DFT results

When orthorhombic CuSi [Immm] is calculated with r2SCAN, the ρ (I ∥ a) at 300 K is 6.8 micro-ohm cm, the ρ (I ∥ b) at 300 K is 7.0 micro-ohm cm and the ρ (I ∥ c) at 300 K is 8.8 micro-ohm cm. We ran r2SCAN on rhombohedral Na$_2$Li$_2$CaBi$_2$ [R$\bar{3}$m] and found that its volume per atom is 26.5 Å³/atom.